Computed values

CsPdPuCl6 (P312, #149) | r²SCAN+U | E_form: -1.79 eV per atom
SrCrC (P4/nmm, #129) | r²SCAN+rVV10 | E_form: 0.03 eV per atom
TaPd4Au4 (I4/mmm, #139) | r2SCAN meta-GGA | E_form: -0.26 eV per atom
BaZrS3 (R-3c, #167) | MS1 | E_form: -1.98 eV per atom